First-principles data

Formula	Method	Work of separation [J/m²]	Shortest distance across [Å]	Contact potential [eV]
monoclinic Sr2Ru3O10 (100)/cubic LaCd (110) junction	r2SCAN+rVV10	3.71	2.10	0.84
P4/mbm Nb3Si2(100) on Fm-3m TiC(100)	r2SCAN+rVV10	3.22	1.92	-0.208